First-principles data

At the r2SCAN meta-GGA level, Ti5Re4Ga [P4/mmm] shows a unscreened plasma energy of free electrons of 4.92 eV, a least unscreened plasma energy over polarisations of 3.07 eV, a lowest plasmon of 14.60 eV, a sunlight absorbed by an opaque piece of 43 %, a daylight through a 10 nm film of 19 % and a width of hyperbolic range of 0.00 eV. According to r2SCAN+rVV10, Al1 C1 Mg1 [R-3m] has a mean Bader charge (Mg) of 0.93 e, a mean Bader charge (Al) of 2.35 e and a mean Bader charge (C) of -3.27 e.